Computed values

At the PET-OMAD-S (machine-learned potential) level, intermetallic YAuZn in I4mm, tetragonal shows a unit-cell volume of 118.3 Å³, a number of formula units Z of 2 and a volume per atom of 19.72 Å³.